PBEsol gives Ag₆Si₂O₇ (No. 13) a unit cell volume of 392.6 Å³ and a number of formula units Z of 2.

PBE0 gives perovskite LaInO₃ a unit cell volume (Z = 4) of 279.8 Å³.